r²SCAN+rVV10 run on SnBeSb2 in I-42d, No. 122 (remark: without LO-TO splitting) finished: highest-frequency Γ mode without LO–TO splitting = 492 cm-1
r²SCAN+U run on BiFe(BO3)2 in R-3 (remark: without LO-TO splitting) finished: highest-frequency Γ mode without LO–TO splitting = 1236 cm-1
r²SCAN+U run on CrTiSbO6 in P42nm (remark: without LO-TO splitting) finished: highest-frequency Γ mode without LO–TO splitting = 798 cm-1
HSE06 run on AuAl in Pm-3m (remark: without LO-TO splitting) finished: highest-frequency Γ mode without LO–TO splitting = 154 cm-1